compound; space group; system; functional; remark; result
ZnMnWO6; P42nm; -; r2SCAN+U; -; "Zn-site Vzz 1.11 ×10²¹ V/m²; asymmetry parameter of the electric field gradient at Zn 0.57; magnitude of the Zn quadrupole coupling constant 3.26 MHz; highest NQR transition frequency for Zn 0.926 MHz; Mn-site Vzz -0.46 ×10²¹ V/m²; asymmetry parameter of the electric field gradient at Mn 0.36"
HfCoAs2; P4/nmm; -; r2SCAN + spin-orbit coupling; -; spin magnetisation 0.18 T
triclinic Sc2V3O8; P-1, No. 2; (0 1 0) slab, O termination above O and ScV; r2SCAN+U; -; surface formation energy 1.25 J/m^2
C11H15CuCl2N2O2; P1; at 2 GPa; rVV10; doubtful: the cell isn't fully relaxed; calculated bandgap 0.50 eV
non-crystalline Hf12.5Al25O62.5; -; point defect v_{O}, averaged over sites; DFT-HSE06; "this method failed its lab check; a learned potential made the glass"; "(+/2+) CTL above the VBM 4.35 eV; (+/2+) CTL below the CBM 1.38 eV; (0/+) CTL above the VBM 4.18 eV; (0/+) CTL below the CBM 1.55 eV; (-/0) CTL above the VBM 5.16 eV; (-/0) CTL below the CBM 0.57 eV"
TiAl5; P6322; -; DFT-r2SCAN; -; "Ti 3d partial density of states at the Fermi level per eV per Ti atom 0.99; Al 3p partial density of states at the Fermi level per eV per Al atom 0.18"
hexagonal ordered LaNiGe0.5Si0.5; P-6m2, No. 187; -; DFT-r2SCAN; without LO-TO splitting; top zone-centre optical mode 300 cm^-1
tetragonal SrAgZnSn2; I-4m2, No. 119; 119Sn Mössbauer spectrum; DFT-r2SCAN; -; "tin isomer shift referenced to SnO2 or CaSnO3 1.90 mm/s; ΔEQ(Sn) -0.68 mm/s; Sn-site Vzz 8.04 ×10²¹ V/m²; asymmetry parameter of the electric field gradient at Sn 0.35"
In0.8125Al0.1875As0.25P0.75/InP heterojunction grown on InP(001); -; -; HSE06 + spin-orbit coupling; -; "conduction band offset (InP relative to In0.8125Al0.1875As0.25P0.75) -0.130 eV; valence band offset (In0.8125Al0.1875As0.25P0.75 relative to InP) 0.050 eV; calculated Eg(In0.8125Al0.1875As0.25P0.75) 1.464 eV; calculated Eg(InP) 1.384 eV"
rhombohedral SrRu3O12; R3c, No. 161; -; DFT-HSE06; -; calculated Eg (one spin channel) 3.96 eV
InxAl1−xP (x = 0.6875)/In0.3125Ga0.6875As0.8125P0.1875 heterojunction grown on InP(001); -; -; HSE06 + spin-orbit coupling; -; "conduction band offset (In0.3125Ga0.6875As0.8125P0.1875 relative to In0.6875Al0.3125P) -0.604 eV; valence band offset (In0.6875Al0.3125P relative to In0.3125Ga0.6875As0.8125P0.1875) -0.513 eV; calculated Eg(In0.6875Al0.3125P) 1.835 eV; calculated Eg(In0.3125Ga0.6875As0.8125P0.1875) 0.717 eV"
hexagonal CaNi3Zn2; P6/mmm, No. 191; (21-31) slab, spin-paired calculation; DFT-r2SCAN; -; surface formation energy 1.54 J/m^2
Mg4IrCu; I422; -; PBEsol + spin-orbit coupling; -; "(1/ρ)(dρ/dT) at 300 K 0.36 % per K; electrical resistivity at 77 K 3.4 uOhm cm; electrical resistivity ρ at 300 K of a 8 nm wire oriented along the most favourable of the three axes 58 uOhm cm; electronic mean free path λ at T = 300 K weighted by contribution to the current 19 nm; transport relaxation time τtr (Drude model, 300 K) 39 fs; carrier thermal conductivity at 300 K according to the Wiedemann–Franz law 35 W m-1 K-1"
Pm-3m TiRu(110) on P63/mmc MoTe2(0001); -; -; r2SCAN+rVV10; -; "minimum interfacial distance 2.58 angstrom; interface dipole barrier 0.324 eV"
monoclinic Zn16ReP7N24; Pm, No. 6; gap: own, wavelength: 589, thickness: 500; DFT-r2SCAN; -; "calculated offset of the absorption edge above Eg 1.34 eV; calculated Kane energy EP of the lowest direct interband transition 0.00 eV; optical constant n at 589 nm 2.33; birefringence value (Δn) at λ = 589 nm 0.033"
rhombohedral Cu2Sb3; R-3c, No. 167; -; DFT-r2SCAN; -; density of states at the Fermi energy 0.37 per eV per atom
spinel Mg2GeO4; -; -; DFT-PBEsol; -; "lowest zone-center optical phonon frequency (negative if imaginary) 204.2 cm^-1; κl,avg (300 K) 31.39 W m-1 K-1; direction-averaged lattice contribution to the thermal conductivity at 300 K with every element isotopically pure 32.70 W m-1 K-1"
tetragonal ordered ZnSn0.5Si0.5N2; I-4, No. 82; -; DFT-r2SCAN; -; "number of electrons in occupied 3d states per Zn atom 10; occupied Zn 3d band center relative to the valence band maximum -5.20 eV; number of electrons in occupied 5s states per Sn atom 1.0; occupied Sn 5s band center relative to the valence band maximum -8.54 eV; number of electrons in occupied 5p states per Sn atom 1.3; occupied Sn 5p band center relative to the valence band maximum -3.94 eV"
triclinic K2SnSe3; P-1, No. 2; neutral point defect Se_{i}, pure-element reservoirs, 36-atom supercell; DFT-r2SCAN; -; formation energy E_f 0.66 eV
rhombohedral BiSb3; R-3m, No. 166; -; r2SCAN+rVV10; -; bulk modulus 37 GPa
Cu2In2TeS3; C2; -; HSE06 + spin-orbit coupling; -; "intrinsic electron or hole concentration at 600 K 1e+15 cm⁻³; intrinsic electron or hole concentration at 900 K 6e+16 cm⁻³"
hexagonal IrZn15; P-6m2, No. 187; -; DFT-r2SCAN; -; "wavelength of the reflectance dip 550 nm; R_min at the reflectivity dip 63 %"
monazite-type PuPO4; -; -; r2SCAN+U; -; average volume per atom 12.4 Å3/atom
tetragonal Mg2Ga5; I4/mmm, No. 139; -; DFT-r2SCAN; -; "450 nm reflectance 72 %; 550 nm reflectance 71 %; 633 nm reflectance 66 %; 650 nm reflectance 65 %"